Calculated properties

We ran r2SCANh on BeGeP2 (I-42d) and found that its magnetization M is 0.00 μ_B/atom.